formula, space group, case, functional, "phonon ⟨Γ/ω⟩ at 300 K (MLIP, BTE) [%]"
CsMnO2, Cmcm, temperature: 300, "Boltzmann equation in PET-OMat, on a structure that the potential relaxed and DFT didn't", 9.00
YBe2VN4, I-42m, temperature: 300, "Boltzmann equation in PET-MAD, on a structure that the potential relaxed and DFT didn't", 9.86